Calculated properties

According to r²SCAN+DMFT at 600 K with a fixed double counting, paramagnetic, TiTa2C3 (Immm) has a paramagnet's gap by DMFT of 0.0 eV, a mass enhancement by DMFT of 1.04, an electronic heat capacity coefficient γ by DMFT, per formula unit of 4.1 mJ/(mol K²), a largest instantaneous local moment along one axis by DMFT of 1.48 μB and a paramagnet's largest lasting local moment along one axis by DMFT of 0.05 μB.
According to r²SCAN+DMFT at 600 K with a fixed double counting, paramagnetic, Cr3Hf3Si3H2 (#59) (double counting: fixed, bands: r2scan, kelvin: 600) has a paramagnet's gap by DMFT of 0.0 eV, a paramagnet's largest lasting local moment along one axis by DMFT of 0.79 μB and a largest instantaneous local moment along one axis by DMFT of 2.06 μB.
According to PBEsol+DMFT at 600 K with a fixed double counting, paramagnetic, Ru3Co (#164) has a paramagnet's gap by DMFT of 0.0 eV, a mass enhancement by DMFT of 1.75, an electronic heat capacity coefficient γ by DMFT, per formula unit of 21.2 mJ/(mol K²), a largest instantaneous local moment along one axis by DMFT of 1.66 μB and a paramagnet's largest lasting local moment along one axis by DMFT of 0.75 μB.